Computed values

r²SCAN predicts that Ta (Im-3m) (-1% biaxial strain in the (001) plane) has a product of resistivity and electron mean free path in the ab plane of 4.246 10⁻¹⁶ Ω m², a (ρλ)_c of 4.453 10⁻¹⁶ Ω m², a strain energy per atom of 2.191 meV per atom and an average in-plane normal stress (+ tensile, − compressive) of -2.106 GPa. r2SCAN+U+rVV10 gives Cs2AgCrCl6 (P-3m1) an enthalpy of formation of -1.68 eV atom⁻¹. r2SCAN+rVV10 predicts that Y3Si3Cl2 (C2/m) has a calculated density of 4.04 g/cc, an energy relative to competing phases of 16 meV per atom, a cohesive energy of the solid of 5.20 eV atom⁻¹ and a Fermi-level density of states of 0.32 per eV per atom. GGA-PBE gives ZrCoP (P-62m) an average volume per atom of 14.1 A^3/atom. r2SCAN+U gives Mn3(BO3)2 (R-3) a maximum magnetic moment on an individual atom of 4.29 μB, a magnetic polarization J of 0.00 T and an energy advantage of parallel spin alignment over the best alternative arrangement of -64 meV per magnetic atom. r²SCAN gives Nd2TiS5 (Pbam) a calculated density of 4.86 g/cc and an energy relative to competing phases of 42 meV per atom. r²SCAN predicts that Eu2VO4 (I4/mmm) has a calculated energy gap of 0.00 eV. r²SCAN gives MgIr3B2 (I-4m2) an enthalpy of formation of -0.41 eV atom⁻¹. GGA-PBEsol gives WIr2Al (P4/mmm) a θ_D from the mean sound velocity of 432.2 K. HSE06+D3 predicts that LuF3 (R-3) has an average volume per atom of 17.4 A^3/atom. r²SCAN predicts that CmNiAl2 (Cmcm) has an average volume per atom of 18.1 A^3/atom. GGA-PBEsol predicts that SrPb (Cmcm) (at the lattice parameters of SrSn) has an average nearest-neighbor distance ⟨d_NN⟩ of 3.202 Å and a mean Pb-site bond distance (CN = 2) of 3.045 Å.